Calculated properties

Q: What does r²SCAN give for Cd2(SO4)(OH)2 [C2/c]?
A: The me*[010] is 0.40 mₑ, the effective mass mn* for electrons 9° away from the c axis is 0.43 mₑ and the effective mass of electrons at an angle of 9° to the normal of the (100) plane is 0.47 mₑ.

Q: What does r²SCAN+rVV10 give for amorphous Ti68La32 oxide (remark: a learned potential made the glass; this method failed its lab check; its conductivities tend to be low)?
A: The κAF at 300 K is 0.937 W/(m·K) and the α(300 K) is 0.377 mm²/s.

Q: What does r²SCAN shifted to the HSE06 gap give for monoclinic Sr3Ga2N4 [C2/c]?
A: The refractive index at 589 nm for light polarized at 35° to a is 2.45, the index of refraction at 589 nm for light polarized 32° from the c-axis is 2.45 and the refractive index nb at 589 nm is 2.51.

Q: What does r²SCAN with HSE06 band edges give for Au on Ba's site in BaSr4Au2O8 [I4/mmm] (remark: further charges may be stable)?
A: The (+1/0) donor level above the valence band is 1.36 eV, the (+1/0) donor level below the conduction band is 1.65 eV, the (0/-1) acceptor level above the valence band is 1.46 eV and the (0/-1) acceptor level below the conduction band is 1.56 eV.

Task: estimate the r²SCAN result for monoclinic BaMoN3 [C2/m].
Answer: stiffness coefficient c44 49.6 GPa, stiffness coefficient c55 43.2 GPa, stiffness coefficient c66 38.3 GPa, stiffness coefficient c15 -14.0 GPa, stiffness coefficient c25 3.9 GPa and stiffness coefficient c35 -1.3 GPa

Task: estimate the r²SCAN result for monoclinic Na3Y2ScS6 [C2/m].
Answer: average volume per atom 21.8 Å³ per atom

Task: estimate the PBEsol result for hexagonal MoP (under +1.5% shear between [0001] and [11-20]).
Answer: density of states within about 0.2 eV of the Fermi energy 0.387 states/eV per atom, mean magnitude of the group velocity on the Fermi surface 6.273 10⁵ m/s, Drude ħω_p (rms average over x, y and z) 5.541 eV, direction-averaged resistivity scaling figure of merit (ρ0λ) 11.13 10⁻¹⁶ Ω m², strain energy Es 1.791 meV per atom and shearing stress (τ) 2.726 GPa

Task: estimate the r²SCAN shifted to the HSE06 gap result for trigonal Rb3CaMg2F9 [P-3m1].
Answer: threshold energy for direct absorption of 1 per micrometer 9.56 eV, calculated offset of the absorption onset above the band gap 0.21 eV, threshold energy for direct absorption of 10 per micrometer 10.19 eV, α at 589 nm (direct transitions only) 0.00 per μm and ideal PCE at 0.5 μm absorber thickness (direct transitions only) 0.0 %